DFT results

rutile-type cobaltous fluoride was studied in HSE06, where its elastic stiffness coefficient c33 equals 201 GPa, its elastic stiffness coefficient c44 equals 39.4 GPa and its elastic stiffness coefficient c66 equals 86.2 GPa.

Within HSE06, Lu2O3 in Ia-3 is found to have an elastic stiffness coefficient c33 of 245 GPa, an elastic stiffness coefficient c44 of 83.6 GPa and an elastic stiffness coefficient c66 of 83.6 GPa.

Within HSE06, Ti₄C₃Bi in P6₃/mmc is found to have an elastic stiffness coefficient c33 of 245.2 GPa, an elastic stiffness coefficient c44 of 70.94 GPa and a Poisson's ratio (Hill) of 0.251.

tungsten tetraboride (WB₄) in P6₃/mmc was studied in revPBE, where its elastic stiffness coefficient c33 equals 950 GPa, its elastic stiffness coefficient c44 equals 151 GPa and its elastic stiffness coefficient c66 equals 214 GPa.